DFT results

Q: What does SG4 give for intermetallic HfW [P4/nmm]?
A: The cell volume (4 atoms) is 73.16 Å³.

Q: What does MS2 give for SrRuRhSi2 [I-4m2]?
A: The cell volume is 177.1 Å³ and the number of formula units Z is 2.

Task: estimate the rVV10 result for CuGeO2 [P4/nmm].
Answer: cell volume (Z = 2) 111.0 Å³

Q: What does PET-OMat-S (machine-learned potential) give for intermetallic Sc2Pt11AuIn2 [I4/mmm]?
A: The cell volume (Z = 2) is 527.8 Å³.

Q: What does r²SCAN+U+rVV10 give for mercury cobalt chloride (HgCo2Cl6) [C2/c]?
A: The cell volume is 903.2 Å³ and the number of atoms in the cell is 36.

Task: estimate the SOGGA result for Cd3HgSb4P4 [R3m].
Answer: cell volume (hexagonal axes) 795.8 Å³, number of formula units Z 3 and volume per atom 22.11 Å³

Q: What does DFT-r2SCAN give for Ta2CN [P3m1]?
A: The cell volume (Z = 1) is 54.10 Å³ and the volume per atom is 13.53 Å³.

Q: What does DFT-r2SCAN give for CsTi3W4Si14N28 [P-6]?
A: The cell volume is 663.0 Å³, the number of atoms in the cell is 50 and the volume per atom is 13.26 Å³.

Task: estimate the PET-OMat-S (machine-learned potential) result for intermetallic PdAuSn8 [C222].
Answer: cell volume (Z = 2) 514.1 Å³

Q: What does r²SCAN+U give for barium yttrium manganese oxide (Ba5Y8Mn4O21) [I4/m]?
A: The cell volume (Z = 2) is 1107 Å³ and the volume per atom is 14.57 Å³.

Task: estimate the r²SCAN+rVV10 result for thallium osmium oxide (TlOsO3) [R-3].
Answer: cell volume (hexagonal axes, Z = 6) 487.8 Å³

Task: estimate the DFT-r2SCAN result for magnesium tin bismuth arsenide (Mg2Sn4Bi3As) [Cm].
Answer: cell volume (Z = 2) 587.0 Å³ and volume per atom 29.35 Å³

Q: What does DFT-r2SCAN give for intermetallic Mg5Ga2 [Ibam]?
A: The cell volume (28 atoms) is 561.7 Å³.

Task: estimate the DFT-r2SCAN result for cubic BaTiO3.
Answer: cell volume 63.88 Å³ and number of atoms in the cell 5

Q: What does DFT-r2SCAN give for Sn4S3Te [C2/m]?
A: The cell volume is 422.0 Å³ and the number of formula units Z is 2.

Task: estimate the DFT-r2SCAN result for ordered ZrSn0.5Ge0.5O4 [I-42m].
Answer: cell volume 262.0 Å³ and number of atoms in the cell 24

Task: estimate the r²SCAN-L result for zinc blende ZnS [F-43m].
Answer: cell volume (8 atoms) 157.4 Å³

Q: What does DFT-r2SCAN give for Ta [Pm-3n]?
A: The cell volume is 147.9 Å³, the number of atoms in the cell is 8 and the volume per atom is 18.49 Å³.

Q: What does LAK give for intermetallic Zr2CuSn [P4/mmm]?
A: The cell volume is 82.64 Å³ and the number of formula units Z is 1.

Q: What does DFT-PBEsol give for yttrium gold telluride (YAuTe2) [R-3m]?
A: The cell volume (hexagonal axes, Z = 3) is 432.1 Å³ and the volume per atom is 36.01 Å³.

Task: estimate the N12 result for Cu2ZnSiS2Te2 [Fmm2].
Answer: cell volume (Z = 4) 692.6 Å³ and volume per atom 21.64 Å³

Task: estimate the DFT-HSE06 result for tungsten chromium platinum nitride (WCr2PtN) [P4/mmm].
Answer: cell volume (Z = 1) 63.43 Å³

Q: What does DFT-r2SCAN give for copper silicide (Cu5Si2) [Cmcm]?
A: The cell volume (Z = 4) is 349.7 Å³ and the volume per atom is 12.49 Å³.

Task: estimate the DFT-PBEsol result for ordered Cd0.5Hg0.5S0.75Se0.25 [Pmm2].
Answer: cell volume 206.8 Å³ and number of atoms in the cell 8